First-principles data

When Sc2PAs (R-3m, rhombohedral) is calculated with HSE06 (remark: doubtful: it includes the strain energy of another functional's geometry), the formation energy per atom is -1.65 eV/atom. We ran r2SCAN on Y2AgAl3 (Cm, monoclinic) and found that its formation energy per atom is -0.50 eV/atom.